## rhombohedral Si3Ge5 in #160
GFN1-xTB (tight binding) results
unit cell volume (hexagonal axes): 560.3 Å³
number of formula units Z: 3

## orthorhombic Pd3Cu13 in #38
DFT (r2SCAN) results
conventional cell volume (Z = 2): 389.4 Å³
volume per atom: 12.17 Å³

## tetragonal WV2 in #141
DFT (r2SCAN) results
conventional cell volume (12 atoms): 168.7 Å³
volume per atom: 14.06 Å³

## monoclinic Pb4SSe2Te in #12
DFT (PBEsol) results
cell volume: 459.4 Å³
number of formula units Z: 2
volume per atom: 28.71 Å³

## Na4LiAlS4 in I222
hybrid DFT (HSE06) results
conventional cell volume: 418.2 Å³
number of formula units Z: 2
volume per atom: 20.91 Å³

## monoclinic Lu4Te3S2O2 in #5
DFT (r2SCAN) results
cell volume V: 537.8 Å³
number of atoms in the cell: 22

## trigonal GeAs4S7 in #164
r2SCAN+rVV10 results
volume of the conventional unit cell: 241.6 Å³
number of atoms in the cell: 12

## tetragonal MgTa2Ni9 in #123
DFT (r2SCAN) results
cell volume: 142.7 Å³
number of atoms in the cell: 12

## hexagonal ScNiSi in #189
DFT (PBEsol) results
unit cell volume: 127.9 Å³
number of formula units Z: 3

## monoclinic Fe2Pd5 in #15
MACE-MPA-0 (machine-learned potential) results
unit cell volume (28 atoms): 412.6 Å³

## rhombohedral lead bromide in #166
rev-vdW-DF2 results
unit cell volume (hexagonal axes): 320.0 Å³
number of atoms in the cell: 9
volume per atom: 35.55 Å³

## hexagonal chromium(II) selenide in #194
MACE-MPA-0 (machine-learned potential) results
remark: not the ground state
volume of the unit cell (Z = 2): 76.48 Å³

## Ru2TiSi in Fm-3m
rVV10 results
cell volume V: 219.5 Å³
number of formula units Z: 4

## monoclinic BaMgAsO4F in #15
DFT (PBEsol) results
unit-cell volume: 453.3 Å³
number of formula units Z: 4

## monoclinic In4AlNAs4 in #8
DFT (PBEsol) results
unit cell volume: 470.9 Å³
number of atoms in the cell: 20

## monoclinic Sc3InN4 in #15
DFT (PBEsol) results
unit cell volume: 368.0 Å³
number of formula units Z: 4
volume per atom: 11.50 Å³

## Sr2PaS4 in Pbam
r2SCAN+rVV10 results
unit-cell volume: 377.2 Å³
number of atoms in the cell: 14
volume per atom: 26.94 Å³

## monoclinic Y6In2GaP3 in #12
hybrid DFT (HSE06) results
cell volume V (24 atoms): 616.5 Å³

## tetragonal Zr2Nb7Pb in #123
DFT (r2SCAN) results
unit cell volume: 195.6 Å³
number of atoms in the cell: 10

## orthorhombic Tl2PbSnS4 in #18
r2SCAN+rVV10 results
unit cell volume: 432.8 Å³
number of formula units Z: 2

## Bi2TeO6 in Cmce
DFT (r2SCAN) results
unit-cell volume: 483.5 Å³
number of atoms in the cell: 36
volume per atom: 13.43 Å³

## tetragonal Cs4RbCuO2S in #123
mBEEF results
unit cell volume (Z = 1): 321.2 Å³

## monoclinic Bi2Sb2S3Te3 in #8
PET-OMat-S+D3(BJ) (machine-learned potential) results
cell volume (20 atoms): 582.1 Å³

## C14H14Cl2ZnN2O in P-1
r2SCAN+D3(BJ) results
unit cell volume (68 atoms): 718.4 Å³

## KFeTa2O6 in Fm-3m
DFT (PBEsol) results
remark: not the ground state
unit cell volume (Z = 4): 497.4 Å³

## monoclinic Ti3PtSi4 in #6
DFT (PBEsol) results
unit cell volume (Z = 1): 115.8 Å³
volume per atom: 14.48 Å³

## AgGeSeS2 in C2/m
rVV10 results
unit cell volume: 476.1 Å³
number of atoms in the cell: 20

## orthorhombic WSi in #65
DFT (PBE) results
unit cell volume (4 atoms): 58.51 Å³

## tetragonal Ba3Ca2Bi3 in #115
PBE+D3(BJ) results
unit cell volume (8 atoms): 317.9 Å³

## tetragonal magnesium metavanadate in #139
r2SCAN+U results
volume of the conventional unit cell (Z = 4): 992.2 Å³

## orthorhombic ThPt12 in #71
DFT (r2SCAN) results
cell volume (Z = 2): 444.3 Å³
volume per atom: 17.09 Å³

## trigonal PbHgSSe in #156
MACE-MPA-0 (machine-learned potential) results
volume of the unit cell: 133.0 Å³
number of formula units Z: 1